First-principles data

| Crystal | Space group | System | Functional | Remark | Highest Γ-point phonon frequency [cm-1] |
|---|---|---|---|---|---|
| Ag$_{2}$TaSbO$_{6}$ | Fm$\bar{3}$m | - | r2SCAN | has imaginary modes; without LO-TO splitting | 931 |
| TiRuFeGe | F$\bar{4}$3m | -1.5% uniaxial strain along [001] | PET-OMat-S (machine-learned potential) | without LO-TO splitting | 275 |
| SrCuSn2Si | I4mm | on the lattice of SrPtSn2Si | PBEsol | without LO-TO splitting | 313 |
| Sc$_{3}$Ir$_{2}$Zn | P4/mmm | - | PBEsol | without LO-TO splitting | 323 |
| Ca4Ta6O19 | I23 | - | r2SCAN | without LO-TO splitting | 826 |
| CaCd$_{2}$(O$_{2}$)$_{3}$ | Pbca | - | r2SCAN0 | without LO-TO splitting | 973 |
| BaSrSn | F$\bar{4}$3m | - | r2SCAN | without LO-TO splitting | 101 |
| VTiWSi$_{6}$ | P2 | - | PBEsol | without LO-TO splitting | 438 |